First-principles data

## CrCoP in Pnma
PBEsol+DMFT results
Sommerfeld coefficient γ: 18.225 mJ/(mol K²)

## SrRuRhSi2 in I-4m2
PBEsol+DMFT results
Sommerfeld coefficient γ: 5.050 mJ/(mol K²)

## Ta3W2Mo in P4/mmm, (110) surface, 4.5 Å film
PBEsol+DMFT results
Sommerfeld coefficient γ: 21.660 mJ/(mol K²)

## Fe9 Se8 in Fm3̄m, No. 225
PBEsol+DMFT results
Sommerfeld coefficient γ: 546.7 mJ/(mol K²)

## Fe6 Ni1 Pt1 in Fm3̄m, No. 225, +2.25% biaxial strain in the (110) plane
PBEsol+DMFT results
Sommerfeld coefficient γ: 169.60 mJ/(mol K²)

## Co1 Nb1 Si2 Ti1 in I4̄m2, No. 119, at 7.5 GPa
PBEsol+DMFT results
Sommerfeld coefficient γ: 33.430 mJ/(mol K²)

## Au1 Ca2 Co3 in R3̄m, No. 166, +1% biaxial strain in the (10-10) plane
PBEsol+DMFT results
Sommerfeld coefficient γ: 157.98 mJ/(mol K²)

## B6 Nb2 Sc1 in P6/mmm, No. 191
PBEsol+DMFT results
Sommerfeld coefficient γ: 4.905 mJ/(mol K²)

## Mn1 Zn1 Zr2 in P4/mmm, No. 123, at 5 GPa
PBEsol+DMFT results
Sommerfeld coefficient γ: 10.516 mJ/(mol K²)

## La2TiZnAs2O2 in P-4m2, +0.75% uniaxial strain along [100]
PBEsol+DMFT results
Sommerfeld coefficient γ: 13.288 mJ/(mol K²)

## Al5 Co1 Pd4 in P4/mmm, No. 123
PBEsol+DMFT results
Sommerfeld coefficient γ: 15.53 mJ/(mol K²)

## C11b Cr₂Al, +1% uniaxial strain along [001]
PBEsol+DMFT results
Sommerfeld coefficient γ: 9.888 mJ/(mol K²)

## Nb1 Pt3 in P6₃/mmc, No. 194
PBEsol+DMFT results
Sommerfeld coefficient γ: 6.012 mJ/(mol K²)

## Co6 Pt1 Rh1 in P6̄m2, No. 187
PBEsol+DMFT results
Sommerfeld coefficient γ: 117.60 mJ/(mol K²)

## Mo1 N1 V1 in P3m1, No. 156, on the lattice of TiVN
PBEsol+DMFT results
Sommerfeld coefficient γ: 7.017 mJ/(mol K²)

## Co1 Rh2, slab cut parallel to the (0001) plane, about 13 Å thick ({111} on the underlying cubic axes), with Ru for the outermost Rh
PBEsol+DMFT results
Sommerfeld coefficient γ: 24.378 mJ/(mol K²)

## Cl6 Cr1 in P3̄1m, No. 162, on the lattice of MoCl6
PBEsol+DMFT results
Sommerfeld coefficient γ: 33.607 mJ/(mol K²)

## Co1 Cu1 Pd4 W2 in P4/mmm, No. 123
PBEsol+DMFT results
Sommerfeld coefficient γ: 35.896 mJ/(mol K²)

## Ag3 In3 Ti2 Zn3 Zr1 in Cmm2, No. 35
PBEsol+DMFT results
Sommerfeld coefficient γ: 18.97 mJ/(mol K²)

## Re4 Sc1 Ti1 in F4̄3m, No. 216
PBEsol+DMFT results
Sommerfeld coefficient γ: 15.294 mJ/(mol K²)

## Al2 Ni1 Ti1 in P4/mmm, No. 123
PBEsol+DMFT results
Sommerfeld coefficient γ: 5.764 mJ/(mol K²)

## Pd6 Rh1 W1 in P4/mmm, No. 123
PBEsol+DMFT results
Sommerfeld coefficient γ: 22.304 mJ/(mol K²)

## Co2Pt in I4/mmm, (110) surface, 5.6 Å film
PBEsol+DMFT results
Sommerfeld coefficient γ: 86.67 mJ/(mol K²)

## ScZrRuZn in F-43m
PBEsol+DMFT results
Sommerfeld coefficient γ: 7.372 mJ/(mol K²)